Calculated properties

As2 Co1 Mn1 (space group Pnnm, no. 58) by DFT (r2SCAN) -> plasma energy ħω_p 5.05 eV, root-mean-square Fermi velocity 6.70 ×10⁵ m/s, λ × ρ_0 13.6 ×10⁻¹⁶ Ω m², min. plasma freq. 4.96 eV, largest principal plasma frequency 5.12 eV, ρλ product along the best axis 13.2 ×10⁻¹⁶ Ω m²
Sc2MgN (space group Cmcm) by DFT (r2SCAN) -> plasma energy ħω_p 2.99 eV, root-mean-square Fermi velocity 3.10 ×10⁵ m/s, λ × ρ_0 19.0 ×10⁻¹⁶ Ω m², min. plasma freq. 1.48 eV, largest principal plasma frequency 3.82 eV, ρλ product along the best axis 12.3 ×10⁻¹⁶ Ω m²
Hf2CoRh (space group P4/mmm) by DFT (r2SCAN) -> plasma energy ħω_p 4.26 eV, root-mean-square Fermi velocity 4.38 ×10⁵ m/s, λ × ρ_0 12.8 ×10⁻¹⁶ Ω m², min. plasma freq. 2.16 eV, largest principal plasma frequency 4.99 eV, ρλ product along the best axis 9.65 ×10⁻¹⁶ Ω m²
Hf1 Nb1 Ti1 Zr1 (space group P4mm, no. 99) by DFT (r2SCAN) -> plasma energy ħω_p 4.28 eV, root-mean-square Fermi velocity 3.41 ×10⁵ m/s, λ × ρ_0 9.79 ×10⁻¹⁶ Ω m², min. plasma freq. 3.68 eV, largest principal plasma frequency 4.55 eV, ρλ product along the best axis 8.82 ×10⁻¹⁶ Ω m²
Cr6 Mg1 P4 (space group P-6m2, no. 187) by DFT (r2SCAN) -> plasma energy ħω_p 1.57 eV, root-mean-square Fermi velocity 1.58 ×10⁵ m/s, λ × ρ_0 35.8 ×10⁻¹⁶ Ω m², min. plasma freq. 1.04 eV, largest principal plasma frequency 2.28 eV, ρλ product along the best axis 19.4 ×10⁻¹⁶ Ω m²
Bi1 Pd6 Sn1 (space group P4/mmm, no. 123) by DFT (r2SCAN) -> plasma energy ħω_p 3.51 eV, root-mean-square Fermi velocity 4.51 ×10⁵ m/s, λ × ρ_0 19.3 ×10⁻¹⁶ Ω m², min. plasma freq. 3.35 eV, largest principal plasma frequency 3.58 eV, ρλ product along the best axis 18.1 ×10⁻¹⁶ Ω m²
Sr3Ag2Au9 (space group Immm) by DFT (r2SCAN) -> plasma energy ħω_p 3.98 eV, root-mean-square Fermi velocity 7.19 ×10⁵ m/s, λ × ρ_0 24.0 ×10⁻¹⁶ Ω m², min. plasma freq. 3.45 eV, largest principal plasma frequency 4.86 eV, ρλ product along the best axis 16.4 ×10⁻¹⁶ Ω m²
Ni1 Pt2 Zr1 (space group P4/mmm, no. 123) by DFT (r2SCAN) -> plasma energy ħω_p 2.50 eV, root-mean-square Fermi velocity 4.59 ×10⁵ m/s, λ × ρ_0 51.9 ×10⁻¹⁶ Ω m², min. plasma freq. 2.46 eV, largest principal plasma frequency 2.58 eV, ρλ product along the best axis 45.8 ×10⁻¹⁶ Ω m²
Au6 Ca2 Y1 (space group C2/m, no. 12) by DFT (r2SCAN) -> plasma energy ħω_p 3.84 eV, root-mean-square Fermi velocity 5.88 ×10⁵ m/s, λ × ρ_0 20.8 ×10⁻¹⁶ Ω m², min. plasma freq. 3.31 eV, largest principal plasma frequency 4.50 eV, ρλ product along the best axis 15.2 ×10⁻¹⁶ Ω m²
Cu2 Mg4 Pt1 (space group R-3m, no. 166) by DFT (r2SCAN) -> plasma energy ħω_p 5.91 eV, root-mean-square Fermi velocity 7.98 ×10⁵ m/s, λ × ρ_0 12.1 ×10⁻¹⁶ Ω m², min. plasma freq. 5.21 eV, largest principal plasma frequency 6.23 eV, ρλ product along the best axis 11.2 ×10⁻¹⁶ Ω m²
Ga3 Li1 Ru2 (space group Cmmm, no. 65) by DFT (r2SCAN) -> plasma energy ħω_p 4.43 eV, root-mean-square Fermi velocity 5.63 ×10⁵ m/s, λ × ρ_0 15.6 ×10⁻¹⁶ Ω m², min. plasma freq. 3.64 eV, largest principal plasma frequency 4.78 eV, ρλ product along the best axis 13.2 ×10⁻¹⁶ Ω m²
Fe15Rh (space group Pm-3m) by DFT (r2SCAN) -> plasma energy ħω_p 5.53 eV, root-mean-square Fermi velocity 4.26 ×10⁵ m/s, λ × ρ_0 9.00 ×10⁻¹⁶ Ω m², spin polarization of the current 42 %
Ag1 Au2 (space group Cmcm, no. 63) by DFT (r2SCAN) -> plasma energy ħω_p 8.12 eV, root-mean-square Fermi velocity 12.9 ×10⁵ m/s, λ × ρ_0 10.1 ×10⁻¹⁶ Ω m², min. plasma freq. 7.69 eV, largest principal plasma frequency 8.37 eV, ρλ product along the best axis 9.39 ×10⁻¹⁶ Ω m²
Ga4 La2 Y3 (space group P21/c, no. 14) by DFT (r2SCAN) -> plasma energy ħω_p 1.44 eV, root-mean-square Fermi velocity 1.77 ×10⁵ m/s, λ × ρ_0 45.1 ×10⁻¹⁶ Ω m², min. plasma freq. 1.16 eV, largest principal plasma frequency 1.60 eV, ρλ product along the best axis 35.7 ×10⁻¹⁶ Ω m²
TaCoGe (space group Pnma) by DFT (r2SCAN) -> plasma energy ħω_p 1.28 eV, root-mean-square Fermi velocity 1.97 ×10⁵ m/s, λ × ρ_0 66.2 ×10⁻¹⁶ Ω m², min. plasma freq. 1.04 eV, largest principal plasma frequency 1.58 eV, ρλ product along the best axis 47.8 ×10⁻¹⁶ Ω m²
Ag5 La1 Y4 (space group P4/mmm, no. 123) by DFT (r2SCAN) -> plasma energy ħω_p 4.51 eV, root-mean-square Fermi velocity 5.53 ×10⁵ m/s, λ × ρ_0 13.8 ×10⁻¹⁶ Ω m², min. plasma freq. 3.68 eV, largest principal plasma frequency 4.88 eV, ρλ product along the best axis 11.8 ×10⁻¹⁶ Ω m²
Mg2 N1 Ni6 (space group Fm-3m, no. 225) by DFT (r2SCAN) -> plasma energy ħω_p 2.50 eV, root-mean-square Fermi velocity 2.07 ×10⁵ m/s, λ × ρ_0 24.3 ×10⁻¹⁶ Ω m², spin polarization of the current 44 %
YRhCu2 (space group I4/mmm) by DFT (r2SCAN) -> plasma energy ħω_p 4.10 eV, root-mean-square Fermi velocity 6.40 ×10⁵ m/s, λ × ρ_0 19.7 ×10⁻¹⁶ Ω m², min. plasma freq. 4.03 eV, largest principal plasma frequency 4.23 eV, ρλ product along the best axis 18.1 ×10⁻¹⁶ Ω m²
As2 Ba1 Pd4 Sn1 (space group P4/mmm, no. 123) by DFT (r2SCAN) -> plasma energy ħω_p 4.29 eV, root-mean-square Fermi velocity 5.48 ×10⁵ m/s, λ × ρ_0 15.3 ×10⁻¹⁶ Ω m², min. plasma freq. 3.40 eV, largest principal plasma frequency 4.67 eV, ρλ product along the best axis 13.0 ×10⁻¹⁶ Ω m²
Cu9 La2 Y1 (space group R-3m, no. 166) by DFT (r2SCAN) -> plasma energy ħω_p 3.09 eV, root-mean-square Fermi velocity 3.15 ×10⁵ m/s, λ × ρ_0 17.6 ×10⁻¹⁶ Ω m², min. plasma freq. 2.40 eV, largest principal plasma frequency 3.39 eV, ρλ product along the best axis 15.4 ×10⁻¹⁶ Ω m²
Au1 Ba4 (space group Pm-3m, no. 221) by DFT (r2SCAN) -> plasma energy ħω_p 1.97 eV, root-mean-square Fermi velocity 3.87 ×10⁵ m/s, λ × ρ_0 51.4 ×10⁻¹⁶ Ω m²
Eu2YbCoC4 (space group C2/m) by DFT (r2SCAN) -> plasma energy ħω_p 1.57 eV, root-mean-square Fermi velocity 1.70 ×10⁵ m/s, λ × ρ_0 39.4 ×10⁻¹⁶ Ω m², min. plasma freq. 1.07 eV, largest principal plasma frequency 1.91 eV, ρλ product along the best axis 26.2 ×10⁻¹⁶ Ω m²
Ca1 Pt2 Sb1 Sn1 (space group P21/m, no. 11) by DFT (r2SCAN) -> plasma energy ħω_p 4.80 eV, root-mean-square Fermi velocity 7.14 ×10⁵ m/s, λ × ρ_0 15.9 ×10⁻¹⁶ Ω m², min. plasma freq. 4.00 eV, largest principal plasma frequency 5.23 eV, ρλ product along the best axis 13.1 ×10⁻¹⁶ Ω m²
Mo1 Pt3 Rh1 (space group Cm, no. 8) by DFT (r2SCAN) -> plasma energy ħω_p 3.00 eV, root-mean-square Fermi velocity 2.66 ×10⁵ m/s, λ × ρ_0 16.2 ×10⁻¹⁶ Ω m², min. plasma freq. 2.62 eV, largest principal plasma frequency 3.62 eV, ρλ product along the best axis 12.0 ×10⁻¹⁶ Ω m²
Al2 La1 Pt1 Si1 (space group I4mm, no. 107) by DFT (r2SCAN) -> plasma energy ħω_p 3.89 eV, root-mean-square Fermi velocity 6.74 ×10⁵ m/s, λ × ρ_0 22.5 ×10⁻¹⁶ Ω m², min. plasma freq. 3.85 eV, largest principal plasma frequency 3.92 eV, ρλ product along the best axis 21.2 ×10⁻¹⁶ Ω m²
Co2 Ta1 Ti1 (space group Fm-3m, no. 225) by DFT (r2SCAN) -> plasma energy ħω_p 4.36 eV, root-mean-square Fermi velocity 3.50 ×10⁵ m/s, λ × ρ_0 10.5 ×10⁻¹⁶ Ω m², spin polarization of the current 49 %
face-centered cubic palladium by DFT (r2SCAN) -> plasma energy ħω_p 7.51 eV, root-mean-square Fermi velocity 4.83 ×10⁵ m/s, λ × ρ_0 5.35 ×10⁻¹⁶ Ω m², spin polarization of the current -20 %; vs experiment: plasma energy = 5.5 eV
Ag1 Ba2 Ge3 Pd4 (space group P-4m2, no. 115) by DFT (r2SCAN) -> plasma energy ħω_p 4.09 eV, root-mean-square Fermi velocity 5.21 ×10⁵ m/s, λ × ρ_0 15.8 ×10⁻¹⁶ Ω m², min. plasma freq. 2.75 eV, largest principal plasma frequency 4.62 eV, ρλ product along the best axis 12.4 ×10⁻¹⁶ Ω m²
C1 P3 Te4 Y8 (space group R-3m, no. 166) by r2SCAN+rVV10 -> plasma energy ħω_p 3.22 eV, root-mean-square Fermi velocity 5.34 ×10⁵ m/s, λ × ρ_0 26.5 ×10⁻¹⁶ Ω m², min. plasma freq. 2.23 eV, largest principal plasma frequency 3.61 eV, ρλ product along the best axis 21.1 ×10⁻¹⁶ Ω m²
Al1 Ir3 Pu2 (space group R-3m, no. 166) by DFT (r2SCAN) -> plasma energy ħω_p 2.57 eV, root-mean-square Fermi velocity 2.18 ×10⁵ m/s, λ × ρ_0 19.3 ×10⁻¹⁶ Ω m², min. plasma freq. 2.43 eV, largest principal plasma frequency 2.83 eV, ρλ product along the best axis 16.0 ×10⁻¹⁶ Ω m²
NiGa (space group P6/mmm) by DFT (r2SCAN) -> plasma energy ħω_p 5.61 eV, root-mean-square Fermi velocity 6.82 ×10⁵ m/s, λ × ρ_0 11.7 ×10⁻¹⁶ Ω m², min. plasma freq. 3.10 eV, largest principal plasma frequency 8.67 eV, ρλ product along the best axis 5.25 ×10⁻¹⁶ Ω m²
Co4 Cu1 Sc1 (space group F-43m, no. 216) by DFT (r2SCAN) -> plasma energy ħω_p 4.44 eV, root-mean-square Fermi velocity 3.63 ×10⁵ m/s, λ × ρ_0 10.7 ×10⁻¹⁶ Ω m², spin polarization of the current 30 %